{"compound": "trigonal AgInRuH6", "space_group": "No. 149", "method": "r2SCAN", "conventional cell volume [Å³]": 90.48, "number of formula units Z": 1}